- ZrTaNb4N6 [P-6m2]: GAM DOS within ~0.4 eV of E_F 0.270 states/eV per atom
- InSbTe3 [Cm, monoclinic]: rev-vdW-DF2 DOS within ~0.4 eV of E_F 0.265 states/eV per atom, energy relative to the Cmc21 ordering 4.209 meV per atom